* GeAsP (Pbam, orthorhombic): DFT-HSE06 unit-cell volume (Z = 8) 581.8 Å³
* Hf$_{4}$C$_{2}$SiSn (P$\bar{6}$m2, hexagonal): DFT-PBEsol volume of the conventional unit cell 128.3 Å³, number of atoms in the cell 8
* In$_{4}$SeS$_{3}$ (Pm$\bar{3}$m, cubic): PET-MAD-S 1.6 (machine-learned potential) volume of the conventional unit cell 185.3 Å³, number of formula units Z 1
* CoPt3GeSi3 (Pm): DFT-PBE unit-cell volume 117.9 Å³, number of atoms in the cell 8
* MgSnHg$_{2}$S$_{4}$ (I$\bar{4}$2m, tetragonal): DFT-r2SCAN volume of the conventional unit cell (16 atoms) 429.1 Å³, volume per atom 26.82 Å³
* Sm4Cd3 (I4/mmm): DFT-r2SCAN volume of the conventional unit cell 398.2 Å³, number of atoms in the cell 14, volume per atom 28.44 Å³
* YTa$_{3}$O$_{9}$ (P2$_{1}$/m, monoclinic): DFT (LDA) conventional cell volume (26 atoms) 310.7 Å³, volume per atom 11.95 Å³
* Sc$_{6}$CoCu$_{5}$ (Immm, orthorhombic): DFT-r2SCAN cell volume 402.0 Å³, number of formula units Z 2
* Cs4Np3O10 (I4/mmm): r2SCAN+U volume of the conventional unit cell (34 atoms) 631.7 Å³
* arsenic trifluoride (P2$_{1}$2$_{1}$2$_{1}$, orthorhombic): r2SCAN+rVV10 conventional cell volume 250.1 Å³, number of atoms in the cell 16
* LaPb$_{2}$TaO$_{6}$ (Amm2, orthorhombic): r2SCAN+rVV10 conventional cell volume (Z = 2) 347.6 Å³
* LiInZrSe$_{3}$ (P2$_{1}$/m, monoclinic): r2SCAN0 unit-cell volume (12 atoms) 305.0 Å³
* AlBO3 (C2/m): DFT-r2SCAN volume of the unit cell 150.2 Å³, number of formula units Z 4
* TlCuTe (Pnma, orthorhombic): r2SCAN+rVV10 cell volume V (12 atoms) 289.6 Å³, volume per atom 24.13 Å³
* CuAlSi$_{2}$P$_{4}$ (Pc, monoclinic): DFT-r2SCAN unit cell volume (Z = 2) 295.2 Å³
* TiRh$_{2}$Zn (Pmmm, orthorhombic): r2SCAN+SOC cell volume V (4 atoms) 55.78 Å³, volume per atom 13.94 Å³
* PbSc$_{2}$B$_{2}$O$_{7}$ (R32, rhombohedral): DFT-PBEsol conventional cell volume (hexagonal axes) 599.3 Å³, number of formula units Z 3, volume per atom 16.65 Å³
* TaIr$_{3}$Al$_{2}$ (P6$_{3}$/mmc, hexagonal): SOGGA11 cell volume (12 atoms) 182.3 Å³
* SrMg$_{2}$Li$_{6}$ (Immm, orthorhombic): DFT-PBEsol unit cell volume 448.9 Å³, number of formula units Z 2, volume per atom 24.94 Å³
* TaAgPtPd (I$\bar{4}$m2, tetragonal): DFT-r2SCAN unit cell volume (8 atoms) 126.6 Å³
* GeSn3 (P2/m): GFN1-xTB (tight binding) volume of the conventional unit cell 248.9 Å³, number of atoms in the cell 8
* HfSn2GeO8 (Cmmm): DFT-r2SCAN unit cell volume 275.9 Å³, number of formula units Z 2
* CuCrTe$_{4}$ (C2/m, monoclinic): r2SCAN+rVV10 cell volume (Z = 2) 305.9 Å³
* PbSiGe2 (Cm): DFT-PBE unit cell volume 432.4 Å³, number of formula units Z 4